Calculated properties

Crystal  Space group  Case  Functional  Remark  Result
WAmSrNaO<sub>6</sub>  Cm, no. 8  -  r2SCAN  -  electron mass (at 3° from a) 4.1 m_e; electron mass (along b) 14 m_e
ordered AgInTe<sub>0.5</sub>Se<sub>1.5</sub>  C2, no. 5  p-type transport  r²SCAN with spin–orbit coupling  The undoped crystal's own electrons and holes change the coefficient by 10 μV/K or more up to 10¹⁸ per cm³ at 600 K and up to 10¹⁹ at 900 K, and the second set's often at heavier doping and lower temperature too. Those values, of which some even have their sign reversed, hang on the gap, and on giving electrons and holes the same relaxation time. r2SCAN usually makes a gap too narrow. HSE06 gives these bands a gap of 0.85 eV  Seebeck coefficient at 600 K (doping 1e+18 per cm³) 260 μV/K; Seebeck coefficient at 600 K (doping 1e+19 per cm³) 384 μV/K; Seebeck coefficient at 600 K (doping 1e+20 per cm³) 216 μV/K; Seebeck coefficient at 600 K (doping 1e+21 per cm³) 94 μV/K
RuCrTaTi  P4mm, no. 99  -  r²SCAN with spin–orbit coupling  -  orbital moments (spins along a, Ru) 0.007 μB
Sn<sub>5</sub>Ni<sub>5</sub>Zr<sub>4</sub>Sc  R3m, no. 160  neutral zirconium vacancy defect (Vac<sub>Zr</sub>) (site 4 of 4), 45-atom cell, from the pure elements  SOGGA11  doubtful: it includes the strain energy of another functional's geometry  defect formation energy 4.54 eV
LuYSi<sub>2</sub>  Amm2, no. 38  -  PBEsol  -  transverse speed of sound in a polycrystal 3.254 km/s; elastic Debye temperature 393.3 K
ordered Fr<sub>3</sub>TeSe<sub>0.5</sub>S<sub>0.5</sub>  P3, no. 143  -  TM  -  volume 47.9 Å³ per atom
BiAuCa  P6<sub>3</sub>/mmc, no. 194  -  PET-OMAD-S (machine-learned potential)  -  energy of formation -0.64 eV per atom
Li₃BiO(OH)₄·2H₂O  P1̄, #2  -  r²SCAN shifted to the HSE06 gap with spin–orbit coupling  -  refractive index at 589 nm (at 15° from c) 1.75; refractive index at 589 nm (at 15° from a) 1.79; refractive index at 589 nm (at 19° from b) 1.82
La<sub>6</sub>SbSe<sub>2</sub>S<sub>3</sub>  C2/m, no. 12  -  r²SCAN+rVV10  -  reflectance (450 nm) 24 %; reflectance (550 nm) 19 %; reflectance (633 nm) 18 %; reflectance (650 nm) 22 %
Y<sub>3</sub>GdO<sub>6</sub>  C2, no. 5  -  r²SCAN and HSE06  -  static permittivity 12.9
Ti6FeAl2  P-62m  -  r2SCAN  -  energy of formation -0.24 eV per atom
Cr<sub>4</sub>MgCu<sub>2</sub>S<sub>8</sub>  R-3m, no. 166  at 600 K  r2SCAN  -  lattice thermal conductivity within one 100 nm grain (a) 1.2 W/(m K); lattice thermal conductivity within one 100 nm grain (b) 1.2 W/(m K); lattice thermal conductivity within one 100 nm grain (c) 1.2 W/(m K)
CaRh2PdGa4  R-3m  -  r2SCAN  -  interband ε2 (0.5 eV) 53; interband ε2 (0.75 eV) 36; interband ε2 (1 eV) 34; interband ε2 (1.25 eV) 26; interband ε2 (1.5 eV) 19; interband ε2 (2 eV) 14
SnCo<sub>2</sub>Mn  Fm-3m, no. 225  +2% uniaxial strain along [110]  PBEsol+DMFT  -  largest lasting moment of a d shell in the paramagnet 3.518 μB; largest instantaneous moment of a d shell 3.675 μB
CaAgNaBr<sub>4</sub>  Imma, no. 74  -  r²SCAN+rVV10  -  energy of formation -1.60 eV per atom
P-3m1 Ta2C(01-11) on I41/amd ZrSiO4(110)  -  -  r²SCAN+rVV10  this method failed a lab check: work of separation  work of separation 1.50 J/m²